DFT results

Within DFT-PBE, hexagonal UAuP [No. 194] is found to have a cell volume of 122.0 Å³ and a number of formula units Z of 2.
cubic NbVW$_{2}$ [No. 225] was studied in DFT-PBEsol, where its conventional cell volume equals 245.7 Å³, its number of formula units Z equals 4 and its volume per atom equals 15.36 Å³.
stannite-type AZTS was studied in r2SCAN+rVV10, where its unit-cell volume (16 atoms) equals 361.0 Å³.
Within DFT-PBEsol, monoclinic TiWAl$_{6}$ [No. 12] is found to have a unit-cell volume of 241.3 Å³ and a number of formula units Z of 2.
Within DFT-PBE, tetragonal Mn$_{3}$S$_{2}$Se [No. 119] (remark: not the ground state) is found to have a unit cell volume (12 atoms) of 283.0 Å³.
monoclinic GaAl$_{2}$B$_{3}$N$_{6}$ [No. 8] was studied in SevenNet-0+D3(BJ) (machine-learned potential), where its conventional cell volume equals 197.1 Å³ and its number of atoms in the cell equals 24.
Within DFT-PBEsol, orthorhombic La$_{2}$AgAs [No. 63] is found to have a unit cell volume (16 atoms) of 463.2 Å³ and a volume per atom of 28.95 Å³.
orthorhombic MgInB$_{2}$C$_{2}$ [No. 25] was studied in DFT (LDA), where its unit cell volume equals 68.87 Å³, its number of atoms in the cell equals 6 and its volume per atom equals 11.48 Å³.
Within MACE-MPA-0 (machine-learned potential), tetragonal MgLi$_{2}$SiTe$_{4}$ [No. 121] is found to have a cell volume V (Z = 2) of 493.5 Å³ and a volume per atom of 30.84 Å³.
B2 HfRu was studied in DFT-PBEsol, where its unit-cell volume (Z = 1) equals 32.87 Å³.
hexagonal NbRuSi [No. 187] was studied in DFT-PBEsol, where its unit cell volume equals 43.66 Å³, its number of formula units Z equals 1 and its volume per atom equals 14.55 Å³.
Within DFT-HSE06, cubic VCu$_{7}$ [No. 225] is found to have a cell volume (32 atoms) of 403.4 Å³.
Sr2TiSnO6 [P4/mmm] was studied in DFT (LDA), where its volume of the unit cell equals 122.9 Å³, its number of atoms in the cell equals 10 and its volume per atom equals 12.29 Å³.
orthorhombic AgCd$_{2}$AlS$_{4}$ [No. 40] was studied in SevenNet-0 (machine-learned potential), where its conventional cell volume (Z = 4) equals 769.7 Å³.
Within DFT-PBEsol, Pb2ZnMoO6 [I4/m] is found to have a unit cell volume (Z = 2) of 249.7 Å³.
triclinic Ba$_{2}$Sr$_{2}$HfZr$_{3}$O$_{12}$ [No. 2] was studied in DFT-r2SCAN, where its conventional cell volume (20 atoms) equals 286.6 Å³.
monoclinic Ni$_{2}$RhIr [No. 8] was studied in DFT-r2SCAN, where its volume of the unit cell equals 99.12 Å³ and its number of formula units Z equals 2.
monoclinic Mg$_{2}$B$_{3}$ [No. 12] was studied in rSCAN (remark: doubtful: the cell's symmetry or starting geometry may have kept it from a lower structure), where its unit cell volume (10 atoms) equals 133.5 Å³.
Within DFT-HSE06, tetragonal Ca$_{2}$RhGaN [No. 123] is found to have a unit-cell volume of 94.58 Å³ and a number of atoms in the cell of 5.
Within DFT-r2SCAN, triclinic Ca$_{4}$RuN$_{4}$ [No. 2] is found to have a unit-cell volume (18 atoms) of 273.2 Å³.
Within DFT-r2SCAN, monoclinic YHf$_{3}$N$_{3}$ [No. 11] is found to have a volume of the conventional unit cell (Z = 2) of 196.0 Å³ and a volume per atom of 14.00 Å³.
orthorhombic Si$_{7}$C [No. 38] was studied in DFT-PBE, where its unit cell volume equals 282.7 Å³ and its number of atoms in the cell equals 16.
cadmium tin diphosphide chalcopyrite was studied in DFT-PBEsol, where its unit cell volume equals 399.6 Å³, its number of formula units Z equals 4 and its volume per atom equals 24.97 Å³.
Within r2SCAN+rVV10, monoclinic FrVS$_{2}$ [No. 15] is found to have a unit cell volume of 486.7 Å³, a number of atoms in the cell of 16 and a volume per atom of 30.42 Å³.